First-principles data

Calculations on monoclinic Ag2CdGeS4 (space group Pc, No. 7) with derived from a search for surface states (r2SCAN) yield a semi-local surface gap normalised to the bulk value, Eg,surf/Eg,bulk of 92 %.
With r2SCAN meta-GGA, we obtain for cubic antiperovskite AsMg3N an ε∞ of 8.59, an ε_ion of 21.9, a refraction index of 2.93, an optical anisotropy Δn of 0.000, a sub-gap reflectivity R of 0.241 and an electronic part of the polarisability (αel) of 12.7 Å³ per formula unit.
Calculations on orthorhombic FH2K3 (space group Immm, No. 71) with DFT (PBEsol) yield a formation energy from the elements of -1.05 eV per atom.
Calculations on cubic AlCo2Mn (space group Fm-3m, No. 225) with r2SCAN meta-GGA yield a net spin moment of 1.03 μB/atom. Measurements on it find a saturation moment per atom of 1 μB.
Calculations on a dilute Ge solute in Ti2AlO (space group P63/mmc) with r2SCAN meta-GGA (remark: it replaces Al; with a chemical potential of -0.72 eV for the replaced atom) yield an enthalpy of dissolution of the solute from its elemental form of -0.88 eV.
With r2SCAN meta-GGA, we obtain for trigonal As2Ga3InSb2 (space group P3m1, No. 156) (remark: metallic, and in good metals electrons carry most of the heat; the lattice part leaves out scattering by electrons, so may be too high) a softest optical mode frequency at q = 0 (negative if unstable) of 38.73 cm-1, a lattice thermal conductivity (κxx + κyy + κzz)/3 at 300 K of 18.08 W/(m K), a lattice thermal conductivity perpendicular to the c axis at 300 K of 19.06 W/(m K), a lattice thermal conductivity κL along c at 300 K of 16.13 W/(m K) and an isotropic average of the lattice thermal conductivity tensor at 300 K in the absence of isotopic disorder of 18.32 W/(m K).
With r2SCAN meta-GGA, we obtain for cubic CuFeZr2 (space group Fm-3m, No. 225) a real part of the relative permittivity at 633 nm of 0.83 and an optical dielectric constant (imaginary part, 633 nm) of 16.
Calculations on an orthorhombic ThSe2(001)/β-ZrMo2O8(20-1) stack with r2SCAN+rVV10 yield an ideal work of separation (W_sep) of 0.99 J m⁻², a shortest nearest-neighbour distance across the interface of 2.22 Å and an interface dipole (ID) of -0.57 eV.
Calculations on the (001) surface of YFe2Al2C (space group P4/mmm) (no spin) with DFT (PBEsol) yield a γ_surf of 1.70 J m⁻².
With r2SCAN meta-GGA, we obtain for the P_Se–Mo_W pair in 2H-tungsten diselenide (space group P63/mmc, No. 194) an Eb for Mo_W⁰ + P_Se⁰ -> (Mo_W-P_Se)⁰ (> 0 is attractive) of -0.02 eV and an Eb for Mo_W⁰ + P_Se⁻¹ -> (Mo_W-P_Se)⁻¹ (> 0 is attractive) of -0.01 eV.
Calculations on tetragonal CrGaMoO6 (space group P42nm, No. 102) with r2SCAN+U yield an average chromium spin moment with its induced spin polarisation included of 3 Bohr magnetons.
With r2SCAN+rVV10 with HSE06 band edges, we obtain for orthorhombic AlInN2(010) [wurtzite (10-10)] grown on trigonal HfS2(0001) a ΔEv (film relative to the substrate) of 0.57 eV and a ΔEc (film relative to the substrate) of 1.24 eV.
With dielectric-dependent PBE0, we obtain for a film of amorphous Ga0.7Sc0.3O1.5 on GaN (remark: a learned potential made the glass) a calculated insulator band gap of 5.140 eV.
With r2SCAN meta-GGA, we obtain for hexagonal La2NiP2Pt (space group P-6m2, No. 187) a plasma energy of 2.85 eV, a square root of the mean-square Fermi velocity of 4.47 ×10⁵ m/s, a product of resistivity and mean free path of 28.1 ×10⁻¹⁶ Ω m², a lowest free-carrier plasma energy of 1.75 eV, a max. plasma freq. of 3.26 eV and a resistivity–mean free path product along the best axis of 22.2 ×10⁻¹⁶ Ω m².
Calculations on YSeS (space group P21/c) with r2SCAN meta-GGA yield a formation energy from the elements of -1.87 eV per atom.
Calculations on tetragonal magnesium tin nitride (space group I-42d, No. 122) with DFT (PBEsol) yield a ΘD (elastic) of 470.9 K.
Calculations on rhombohedral NP3Sc8Se4 (space group R-3m, No. 166) with r2SCAN meta-GGA yield a real part of the relative permittivity at 633 nm of 6.7 and an optical dielectric constant (imaginary part, 633 nm) of 6.0.
Calculations on rhombohedral CrLiMnO24P6Ti3 (space group R3, No. 146) with r2SCAN+U yield a μ_0M_s of 0.053 T.
With HSE06 hybrid DFT, we obtain for orthorhombic IrMn2O4 (space group Cmmm, No. 65) an electronic DOS in a window of about ±0.4 eV centered on the Fermi energy of 0.194 states/eV per atom, a spin polarisation of the electronic states near the Fermi level of 95.97 % and a largest atomic spin magnetic moment of 4.167 Bohr magnetons.
With r2SCAN+rVV10, we obtain for a sheet of CaMnCl4 (space group P2/m) (1 layer) a cleavage energy Ecl of 0.17 J m⁻².
Calculations on tulameenite (CuFePt2) with r2SCAN+rVV10 yield an electronic DOS in a window of about ±0.2 eV centered on the Fermi energy of 0.546 states/eV per atom, a ⟨vF⟩ of 5.664 10⁵ m/s, a spin polarisation of the electronic states near the Fermi level of -42.71 % and a largest atomic spin magnetic moment of 3.355 Bohr magnetons.
With r2SCAN meta-GGA, we obtain for MgPd2Sb (space group Fm-3m) a R at λ = 450 nm of 48 %, a R at λ = 550 nm of 48 %, a R at λ = 633 nm of 39 % and a R at λ = 650 nm of 37 %.
Calculations on 1L-Sb2Te3/Au(111) with r2SCAN+rVV10 with HSE06 band edges (remark: this method failed a lab check: a barrier's change between two contacts, against spectra) yield an electron barrier height of -0.0851 eV and a hole barrier height of 0.819 eV.
Calculations on triclinic B2Ca2MnO6 (space group P-1, No. 2) with r2SCAN+U yield a calculated band gap Eg of 3.65 eV.
With r2SCAN meta-GGA, we obtain for tetragonal AgF6Ir (space group I-4m2, No. 119) an electron DOS effective mass of 16 m0, a CB effective density of states at 300 K of 1.7e+21 cm^-3, a splitting between the lowest CB and the next like-spin CB of 0.00 eV, an effective mass of a hole (m*h) of 4.9 m0, a DOS effective mass m*_DOS (holes) of 5.7 m0 and an effective density of states in the valence band at 300 K of 3.4e+20 cm^-3.
Calculations on orthorhombic HfLa2O5 (space group Pnma, No. 62) (300 K) with r2SCAN meta-GGA yield a median mean free path of heat carriers of 12 nm, a median velocity of the phonons responsible for heat conduction of 2.7 km s⁻¹ and a median lifetime of heat-carrying phonons of 5.1 ps.
With r2SCAN+U, we obtain for rhombohedral CaFe4Na6O24P6Sr (space group R-3, No. 148) a formation energy from the elements of -2.48 eV per atom.
Calculations on triclinic C5H9F4Hg2NO2 (space group P1, No. 1) with GAM (remark: doubtful: it includes the strain energy of another functional's geometry) yield a formation energy from the elements of -0.70 eV per atom.
Calculations on Be5CdTe6 (space group P31m) with PET-OMAD-S (machine-learned potential) yield an arithmetic mean of the Voigt and Reuss shear moduli of 30.15 GPa, a VRH-averaged elastic modulus E of 76.34 GPa, a C11 of 96.80 GPa, a C12 of 37.67 GPa, a C13 of 26.34 GPa and a C33 of 115.4 GPa.
Calculations on hexagonal N6Nb5Ti (space group P-62m, No. 189) with DFT (PBEsol) yield an electronic DOS in a window of about ±0.4 eV centered on the Fermi energy of 0.295 states/eV per atom, an arithmetic mean of the Voigt and Reuss shear moduli of 199.6 GPa, a VRH-averaged elastic modulus E of 498.9 GPa, a C11 of 598.8 GPa, a C12 of 220.4 GPa and a C13 of 172.8 GPa.
With r2SCAN meta-GGA, we obtain for the (100) surface plane of orthorhombic Ag5O4Si (space group Pnnm, No. 58) (outermost layer 2 Ag, subsurface Ag2O) a calculated electronic band gap of the surface of 0.00 eV.
With HSE06 hybrid DFT, we obtain for monoclinic Ce2N6TaU (space group P21/c, No. 14) a size of the largest magnetic moment inside any cerium atomic sphere of 0.86 Bohr magnetons.